Calculated properties

## C6H22CuN4O8 (space group P-1)
r2SCAN+rVV10 results
net spin moment: 0.02 μ_B/atom

## MnScInSe3 (space group Cmcm)
r2SCAN+rVV10 results
net spin moment: 0.00 μ_B/atom

## Eu5O4(SeO3)2Cl3 (space group C2/m)
DFT-r2SCAN results
net spin moment: 1.50 μ_B/atom

## Hf2ZrTi2N5 (space group I4/mmm)
DFT-r2SCAN results
net spin moment: 0.00 μ_B/atom

## CsYbCoO3 (space group Cmcm)
r2SCAN+U results
net spin moment: 0.00 μ_B/atom

## AgZn3F8 (space group Cm)
DFT-r2SCAN results
net spin moment: 0.08 μ_B/atom

## Hf3P2S3 (space group P21/m)
r2SCAN+rVV10 results
net spin moment: 0.00 μ_B/atom

## LaMnCoP2 (space group I-4m2)
DFT-r2SCAN results
net spin moment: 0.00 μ_B/atom

## CoPbO6At (space group P312), (11-20) surface, 7.8 Å film
SOGGA results
net spin moment: 0.15 μ_B/atom

## BiSb (bismuth antimonide) (space group R3m)
r2SCAN+rVV10 results
net spin moment: 0.00 μ_B/atom

## TlCdCrBr6 (space group P312), on the lattice of TlCdCrCl6
rSCAN results
net spin moment: 0.33 μ_B/atom

## VO (vanadium monoxide) (space group Pbcm)
DFT-r2SCAN results
net spin moment: 0.00 μ_B/atom

## Ti2Zn2In (space group Cmmm)
DFT-r2SCAN results
net spin moment: 0.00 μ_B/atom

## LiSrYH4F2 (space group I4mm)
DFT-r2SCAN results
net spin moment: 0.00 μ_B/atom

## CoMoO4Cl (space group P4/nmm)
r2SCAN+U+rVV10 results
net spin moment: 0.00 μ_B/atom

## SrMo2O4 (space group I41/amd)
r2SCAN+U results
net spin moment: 0.00 μ_B/atom

## NiPt4CuGa2 (space group P4/mmm)
DFT-r2SCAN results
net spin moment: 0.00 μ_B/atom

## XeTe2O2F10 (space group P21/c)
r2SCAN+rVV10 results
net spin moment: 0.00 μ_B/atom

## K2ZnNp3O12 (space group C2/m)
DFT-r2SCAN results
net spin moment: 0.06 μ_B/atom

## AgPdIrF6 (space group P42nm)
DFT-r2SCAN results
net spin moment: 0.00 μ_B/atom

## V3FeCo4 (space group I4/mmm), at 7.5 GPa
DFT-PBEsol results
remark: doubtful
net spin moment: 0.00 μ_B/atom

## CeMgScN3 (space group Imm2)
DFT-r2SCAN results
net spin moment: 0.00 μ_B/atom

## K3Zn2F9 (space group P-3m1)
DFT-r2SCAN results
net spin moment: 0.14 μ_B/atom

## Sr2InIrO6 (space group Fm-3m)
DFT-r2SCAN results
net spin moment: 0.20 μ_B/atom